DFT results

compound; space group; method; remark; result
Co3Ga4Ni; P4/mmm, No. 123; r²SCAN+SOC; -; orbital moments (spins along a, Ni) 0.006 μB
film of CdTe (110) on HgCdTe2 (100) [zincblende (110)], lattice match 2; -; r²SCAN+rVV10; not checked against measurements; "valence offset (film less substrate) -0.22 eV; conduction offset (film less substrate) 0.66 eV"
MoO4Ta; I4_1md, No. 109; r²SCAN+U; -; magnetisation 0.17 T
KCdNpCl6; P-31c; r²SCAN+U; -; "field gradient Vzz (K) -0.123 ×10²¹ V/m²; field gradient's asymmetry (K) 0.00; quadrupole coupling size (K) 0.180 MHz; highest NQR line (K) 0.090 MHz; field gradient Vzz (Cd) 0.46 ×10²¹ V/m²; field gradient's asymmetry (Cd) 0.00"